CdTe (cadmium telluride) (P4_2/mnm) by PBEsol+D3 => volume of the conventional unit cell 276.8 Å³, number of atoms in the cell 8